Compound	Symmetry	Method	Result
GaNi5S	P4/mmm	r²SCAN	E_hull 16 meV/atom; cohesive energy of the solid 4.45 eV per atom; density of states at the Fermi energy 0.55 per eV per atom; Sommerfeld constant without mass enhancement 9.17 mJ/(mol K²); D_calc 8.29 g/cm^3
Br12GePu7	R-3	r2SCAN+U	E_hull 0.0 meV/atom; density of states at the Fermi energy 0.68 per eV per atom; Sommerfeld constant without mass enhancement 32.0 mJ/(mol K²); D_calc 6.21 g/cm^3; D(EF) with spin-orbit interaction 0.83 per eV per atom
AgAsSr	P6_3/mmc	r²SCAN	ρ(300 K) 5.92 g/cm^3; bulk modulus without zero-point or thermal effects 52 GPa; volumetric elastic modulus at 0 K 51 GPa; volumetric elastic modulus at 300 K 49 GPa; heat capacity at constant pressure (T = 300 K) 74.4 J/(mol K); mass-specific heat capacity at 300 K 0.275 J g⁻¹ K⁻¹
As5GeLi11	Cm	r²SCAN	E_hull 14 meV/atom; cohesive energy of the solid 2.81 eV per atom; density of states at the Fermi energy 0.02 per eV per atom; Sommerfeld constant without mass enhancement 0.9 mJ/(mol K²); D_calc 3.10 g/cm^3